Calculated properties

Ba4Cu3Mn2O4S4 (Ibam) / r²SCAN (remark: the magnetic order is undecided) / net moment: 0.00 μB/formula unit
MnRuCoSn (F-43m) / HSE (remark: other calculations of this phase find no net moment) / total spin moment: 4.90 μB/formula unit
FeMnCo2Ni8 (P-31m) / HSE12s (remark: another spin order may be lower) / net moment per formula unit: 19.31 μB
Co2NI (P3m1) / GGA-PBEsol (remark: doubtful; another spin order may be lower) / net magnetic moment: 0.55 μB per formula unit
Li4V2(HPO4)3(PO4) (P1) / r2SCAN+U / total magnetic moment: 5.00 μB/formula unit
MnPd2PtNi4 (P4/mmm) / AM05+SOC (remark: another spin order may be lower) / magnetic moment: 6.57 μB/formula unit
LiMgPdSn-type TiFeCoAl / r²SCAN / magnetic moment per formula unit: 0.00 μB
Li3LuI6 (C2/m) / r2SCAN+rVV10 / total magnetic moment per formula unit: 0.00 μB